Simulation summary

1. monoclinic V3W4Mo4 (C2/m): DFT (r2SCAN) V 3d electron count per atom (filled states) 3.9, mean energy of the filled vanadium 3d states measured from the Fermi level -1.70 eV, W 5d electron count per atom (filled states) 4.9, mean energy of the filled tungsten 5d states measured from the Fermi level -2.74 eV, Mo 4d electron count per atom (filled states) 5.3, mean energy of the filled molybdenum 4d states measured from the Fermi level -2.66 eV
2. triclinic C9H7FO2S (P-1): r2SCAN+rVV10 S 3p electron count per atom (filled states) 1.7, DOS-weighted average of E − E_VBM over occupied S 3p states -6.46 eV, F 2p electron count per atom (filled states) 5.3, DOS-weighted average of E − E_VBM over occupied F 2p states -5.40 eV
3. triclinic C4H14F2N2O10P2U2 (P-1): r2SCAN+rVV10 N 2p electron count per atom (filled states) 3.6, DOS-weighted average of E − E_VBM over occupied N 2p states -6.86 eV, H 1s electron count per atom (filled states) 0.7, DOS-weighted average of E − E_VBM over occupied H 1s states -5.03 eV, U 6d electron count per atom (filled states) 1.7, DOS-weighted average of E − E_VBM over occupied U 6d states -3.30 eV
4. Rb2CdNiCl6 (R-3m): r2SCAN+U+rVV10 Rb 4p electron count per atom (filled states) 6.0, DOS-weighted average of E − E_VBM over occupied Rb 4p states -8.91 eV, Cd 4d electron count per atom (filled states) 10, DOS-weighted average of E − E_VBM over occupied Cd 4d states -6.94 eV, Ni 3d electron count per atom (filled states) 8.3, DOS-weighted average of E − E_VBM over occupied Ni 3d states -3.11 eV